DFT results

[HSE06 + spin-orbit coupling] IrSbSe₄ (space group C2/m), holes: peak τ-scaled power factor σS²/τ at room temperature = 6.4 ×10¹⁰ W/(m K² s), peak τ-scaled power factor σS²/τ at 600 K = 19 ×10¹⁰ W/(m K² s), peak τ-scaled power factor σS²/τ at 900 K = 36 ×10¹⁰ W/(m K² s)
[r2SCAN + spin-orbit coupling] barium copper sulfide Ba₂Cu₂S₃ (space group C2/m), holes (remark: The undoped crystal's own electrons and holes change the coefficient by 10 μV/K or more up to 10¹⁸ per cm³ at 600 K and up to 10¹⁹ at 900 K, and the second set's often at heavier doping and lower temperature too. Those values, of which some even have their sign reversed, hang on the gap, and on giving electrons and holes the same relaxation time. r2SCAN usually makes a gap too narrow. HSE06 gives these bands a gap of 1.49 eV): peak τ-scaled power factor σS²/τ at room temperature = 9.6 ×10¹⁰ W/(m K² s), peak τ-scaled power factor σS²/τ at 600 K = 28 ×10¹⁰ W/(m K² s), peak τ-scaled power factor σS²/τ at 900 K = 43 ×10¹⁰ W/(m K² s)
[HSE06 + spin-orbit coupling] TiP-type HfAs (space group P6₃/mmc), holes: peak τ-scaled power factor σS²/τ at room temperature = 0.14 ×10¹⁰ W/(m K² s)
[HSE06 + spin-orbit coupling] benitoite-type KCaP₃O₉, electrons in the conduction band: peak τ-scaled power factor σS²/τ at room temperature = 3.0 ×10¹⁰ W/(m K² s), peak τ-scaled power factor σS²/τ at 900 K = 16 ×10¹⁰ W/(m K² s)
[HSE06 + spin-orbit coupling] Rb2CuTaS4 (space group Fddd), electrons: peak τ-scaled power factor σS²/τ at room temperature = 11 ×10¹⁰ W/(m K² s), peak τ-scaled power factor σS²/τ at 600 K = 16 ×10¹⁰ W/(m K² s), peak τ-scaled power factor σS²/τ at 900 K = 17 ×10¹⁰ W/(m K² s)
[r2SCAN + spin-orbit coupling] ZnAlON (space group Pca2₁), holes: peak τ-scaled power factor σS²/τ at room temperature = 16 ×10¹⁰ W/(m K² s), peak τ-scaled power factor σS²/τ at 600 K = 33 ×10¹⁰ W/(m K² s), peak τ-scaled power factor σS²/τ at 900 K = 45 ×10¹⁰ W/(m K² s)
[r2SCAN + spin-orbit coupling] barium bismuth fluoride BaBi₂F₁₂ (space group P-1), holes (remark: The holes are so heavy that they may hop rather than move in bands, which the calculation assumes): peak τ-scaled power factor σS²/τ at room temperature = 6.7 ×10¹⁰ W/(m K² s)
[r2SCAN + spin-orbit coupling] strontium lanthanum hafnium oxide SrLa₂HfO₆ (space group R3), electrons in the conduction band: peak τ-scaled power factor σS²/τ at room temperature = 3.2 ×10¹⁰ W/(m K² s), peak τ-scaled power factor σS²/τ at 600 K = 8.5 ×10¹⁰ W/(m K² s), peak τ-scaled power factor σS²/τ at 900 K = 14 ×10¹⁰ W/(m K² s)